DFT results

- MoSSe3W (space group No. 156): r²SCAN+SOC energy separation of the spin-split conduction bands 17 meV